[BEEF-vdW] SnGeSe₄ (space group C2/m): unit cell volume = 333.0 Å³, number of formula units Z = 2
[r2SCAN] Sr₃AsP (space group Pnma): unit cell volume = 623.6 Å³, number of atoms in the cell = 20, volume per atom = 31.18 Å³
[PET-MAD-S 1.6 (machine-learned potential)] YSc2GaN4 (space group C2/m): unit cell volume (16 atoms) = 188.6 Å³, volume per atom = 11.79 Å³
[PBEsol] Ba₃Au (space group R-3m): unit cell volume (hexagonal axes) = 605.6 Å³, number of atoms in the cell = 12
[PBEsol] SnC (tin carbide) (space group Imm2): unit cell volume (Z = 6) = 194.9 Å³
[PBEsol] MnRuBi₃ (space group Cmmm): unit cell volume (20 atoms) = 474.1 Å³
[HSE06] CaSn₂S₃ (space group I4/mmm): unit cell volume (Z = 2) = 291.6 Å³, volume per atom = 24.30 Å³
[r2SCAN] ThMnNiGe₂ (space group P4₂/mmc): unit cell volume (Z = 2) = 177.4 Å³
[HSE06] zincblende aluminum nitride: unit cell volume = 83.18 Å³, number of formula units Z = 4
[MACE-MPA-0 (machine-learned potential)] breithauptite (NiSb) (space group P63/mmc): unit cell volume (4 atoms) = 71.00 Å³
[PET-OMAD-S (machine-learned potential)] LuRu₂Sn (space group Fm-3m): unit cell volume (Z = 4) = 269.1 Å³, volume per atom = 16.82 Å³
[PET-OMAD-S (machine-learned potential)] LaRhAgGa₂ (space group P4/nmm): unit cell volume = 194.5 Å³, number of atoms in the cell = 10
[r2SCAN] Ga₈PbAs₆Te (space group F-43m): unit cell volume (Z = 4) = 1585 Å³, volume per atom = 24.77 Å³
[r2SCAN] Ba2MgNbO6 (space group Fm-3m): unit cell volume (Z = 4) = 550.8 Å³, volume per atom = 13.77 Å³
[r2SCAN+rVV10] La₈Sb₅Te (space group I-4): unit cell volume = 900.8 Å³, number of atoms in the cell = 28
[r2SCAN] K₂SiS₄ (space group C2/m): unit cell volume = 751.0 Å³, number of atoms in the cell = 28